DFT results

SrPbZr2O6 [P4/mmm, no. 123]; SevenNet-l3i5 (machine-learned potential); unit-cell volume 148.6 Å³; number of formula units Z 1